{"formula": "ScAl2", "sg": "P6/mmm, No. 191", "xc": "r2SCAN", "mean E_vac for a set of vacancies [eV]": 1.56}